Calculated properties

According to r2SCAN meta-GGA, Ni₂Pt₅Zn (Pbam) has a formation energy of -0.2 eV per atom.